Calculated properties

We ran DFT-r2SCAN on HfZrPd₄Ga₂ intermetallic (P-6m2) and found that its elastic stiffness C11 is 250 GPa, its elastic stiffness C12 is 137 GPa, its elastic stiffness C13 is 109 GPa, its elastic stiffness C33 is 264 GPa and its elastic stiffness C44 is 41.8 GPa.

When ε-GaTe (P-6m2) is calculated with r2SCAN and r2SCAN+rVV10, the largest ω_LO among the polar modes is 203 cm-1.

We ran DFT-r2SCAN on Ti₃MnRh₂Al₃ intermetallic (P-62m) and found that its bulk resistivity times mean free path along the axis where the product is largest is 27.1 ×10⁻¹⁶ Ω m².

We ran DFT-r2SCAN on the thallium thorium uranium oxide Tl₂ThU₃O₁₂ (R-3m) and found that its computed minimum vertical band gap in the presence of SOC is 1.84 eV.

When the (001) surface of BaZrN2 (P4/nmm) is calculated with DFT-r2SCAN, the E_surf is 0.60 J m-2.

When ScS2 (C2/m) is calculated with DFT-PBEsol, the ⟨ε_∞⟩ is 9.463 and the n_∞ (orientational average) is 3.076.

We ran HSEsol on gamma-AlLiO₂ and found that its computed E_g (direct) is 6.53 eV.

We ran r2SCAN+rVV10 on the bismuth aluminum telluride Bi₃AlTe₆ (Cmc2₁) and found that its heat of formation is -0.23 eV atom⁻¹.

We ran DFT-r2SCAN on SrRu2Zn2C (P4/mmm) (remark: metallic, and in good metals electrons carry most of the heat) and found that its bulk/shear modulus ratio is 1.73, its longitudinal sound velocity is 5.51 km s⁻¹, its transverse wave speed c_T is 3.15 km s⁻¹, its mean sound speed is 3.50 km s⁻¹, its Debye temperature T_D is 414 K and its minimal lattice thermal conductivity (k_min) is 1.0 W/m-K.

When Ba2P (Fm-3m) is calculated with DFT-r2SCAN, the electronic mean free path at T = 300 K is 5.583 nm.

We ran PBEsol+SOC on NiAu₂Sn₂ intermetallic (P-6m2) and found that its mean density of states in a window of roughly ±0.2 eV centred on E_F is 0.382 states/eV per atom.

We ran DFT-r2SCAN on Nb₃Rh intermetallic (Fm-3m) and found that its average atomic basin volume of niobium from Bader analysis is 15.7 Å^3 and its average atomic basin volume of rhodium from Bader analysis is 19.8 Å^3.

We ran r2SCAN + SOC on hole carriers in AsSb₃Sn₂Zn₂ (C2) (remark: The undoped crystal's own electrons and holes change the coefficient by 10 μV/K or more up to 10¹⁸ per cm³ at 300 K, up to 10¹⁹ at 600 K and up to 10²⁰ at 900 K, and the second set's often at heavier doping and lower temperature too. Those values, of which some even have their sign reversed, hang on the gap, and on giving electrons and holes the same relaxation time. r2SCAN usually makes a gap too narrow. HSE06 gives these bands a gap of 0.35 eV) and found that its largest ratio of power factor to scattering time at 300 K with a thermopower of at least 100 μV/K in magnitude is 3.9 ×10¹⁰ W/(m K² s), its largest ratio of power factor to scattering time at 600 K with a thermopower of at least 100 μV/K in magnitude is 14 ×10¹⁰ W/(m K² s) and its largest ratio of power factor to scattering time at 900 K with a thermopower of at least 100 μV/K in magnitude is 33 ×10¹⁰ W/(m K² s).

When Ca5Al2Ge2N8 (Pbcn) is calculated with DFT-r2SCAN, the principal EFG component V_zz at the Al site is 2.78 ×10²¹ V/m², the asymmetry parameter η of the Al EFG tensor is 0.67, the absolute value of eQV_zz/h at the aluminum nucleus is 9.85 MHz, the highest-frequency Al NQR line is 2.75 MHz, the principal EFG component V_zz at the Ge site is 11.1 ×10²¹ V/m² and the asymmetry parameter η of the Ge EFG tensor is 0.76.

When CaLaAg intermetallic (I4mm) is calculated with DFT-r2SCAN, the average Bader charge of Ca is 1.19 e, the average Bader charge of La is 0.45 e and the average Bader charge of Ag is -1.63 e.

We ran DFT-r2SCAN on Nb₃Mo₂Pd intermetallic (P4/mmm) and found that its cell volume per atom is 16.7 Å³ per atom.

When the yttrium vanadium iridium silicide Y₂VIr₄Si₃ (P-4m2) is calculated with r2SCAN + SOC, the spin magnetization is 0.09 T.

We ran r2SCAN+rVV10 on hole self-trapping in GeS (P2₁/m) (remark: The perfect crystal gains by a distortion that a defect or a carrier set off in another calculation, so it is probably unstable at 0 K, and these numbers are for the undistorted form; no self-trapped carrier was found) and found that its polaron binding energy is 0.00 eV.

We ran PBEsol+DMFT on the hafnium titanium selenide Hf₃TiSe₈ (P-3m1) and found that its maximum long-time d-shell magnetic moment in the paramagnetic phase is 0.044 μB and its largest instantaneous d-shell moment m_inst is 1.444 μB.

When Ba2YCo2F11 (P32) is calculated with r2SCAN+U, the computed E_g (direct) is 4.01 eV.

When CO2 (Pnma) (started as Pnma) is calculated with SCAN+rVV10, the heat of formation is -1.36 eV atom⁻¹.

We ran DFT-r2SCAN on SrSc₄ intermetallic (I4/mmm) and found that its heat of formation is 0.17 eV atom⁻¹.

When As₃PSe₂Y₆ (C2/m) is calculated with DFT-r2SCAN, the incompressibility is 84 GPa.

When hole carriers in double perovskite AlCa₂NbO₆ is calculated with r2SCAN + SOC, the absolute Seebeck coefficient S(T = 900 K) at doping level N = 1e+18 cm⁻³ is 897 uV/K, the absolute Seebeck coefficient S(T = 900 K) at doping level N = 1e+19 cm⁻³ is 699 uV/K, the absolute Seebeck coefficient S(T = 900 K) at doping level N = 1e+20 cm⁻³ is 501 uV/K and the absolute Seebeck coefficient S(T = 900 K) at doping level N = 1e+21 cm⁻³ is 303 uV/K.